SrGeN in P4/nmm by PBEsol with the coupling to phonons => linear specific heat coefficient 2.32 mJ/(mol K²)
ZrTiN in Cmmm by PBEsol with the coupling to phonons => linear specific heat coefficient 5.38 mJ/(mol K²)
fluorite-type PtGa2 in Fm-3m by PBEsol with the coupling to phonons => linear specific heat coefficient 4.40 mJ/(mol K²)
LaYTe in I4/mmm by PBEsol with the coupling to phonons => linear specific heat coefficient 10.53 mJ/(mol K²)